Computed values

With r2SCAN+rVV10, we obtain for SnSSe (space group P-3m1) a cell volume V of 147.8 Å³ and a number of formula units Z of 2.

With r2SCAN+D3(BJ), we obtain for Au2S2IBr (space group P1, triclinic) a volume of the conventional unit cell of 159.7 Å³ and a number of formula units Z of 1.

With r²SCAN, we obtain for Ir(NO2)3 (space group R3, rhombohedral) a unit-cell volume (hexagonal axes, 30 atoms) of 344.7 Å³.

Calculations on intermetallic VFe4Pd15 (space group P4/mmm, tetragonal) with r²SCAN yield a cell volume V (20 atoms) of 288.2 Å³.